Crystal; Space group; Theory; Result
orthorhombic MoMg3N3; Cmcm, orthorhombic; GGA-PBEsol; lowest zone-center optical phonon frequency (negative if imaginary) 124.0 cm⁻¹
MgFeSi2O6; C2/c; r2SCAN+U; "shear modulus 52 GPa; modulus of elasticity 137 GPa"